r²SCAN with HSE06's shift run on non-crystalline B45C40N15 (2.790 g/cm3) (remark: a learned potential made the glass; this method failed a lab check: refractive index) finished: refractive index at 633 nm = 2.930
r²SCAN with HSE06's shift run on amorphous In41Zn31Ga28 oxide (remark: a learned potential made the glass) finished: refractive index at 633 nm = 2.054
r²SCAN with HSE06's shift run on non-crystalline 70ZnO·30ZrO2 (remark: a learned potential made the glass) finished: refractive index at 633 nm = 2.063
r²SCAN with HSE06's shift run on non-crystalline Si61N39 (2.563 g/cm3) (remark: a learned potential made the glass; this method failed a lab check: refractive index) finished: refractive index at 633 nm = 3.028
r²SCAN with HSE06's shift run on non-crystalline 62.3ZnO·19.8In2O3·18SiO2 (remark: a learned potential made the glass) finished: refractive index at 633 nm = 1.972
r²SCAN with HSE06's shift run on non-crystalline Si90H10 (at.%, 2.267 g/cm3) (remark: a learned potential made the glass; this method failed a lab check: refractive index) finished: refractive index at 633 nm = 4.088
r²SCAN with HSE06's shift run on non-crystalline Si64N36 (2.362 g/cm3) (remark: a learned potential made the glass; this method failed a lab check: refractive index) finished: refractive index at 633 nm = 3.153
r²SCAN with HSE06's shift run on amorphous Zn50Sn21In20Hf9 oxide (remark: a learned potential made the glass) finished: refractive index at 633 nm = 2.067
r²SCAN with HSE06's shift run on amorphous Zn60Sn40 oxide (remark: a learned potential made the glass) finished: refractive index at 633 nm = 2.099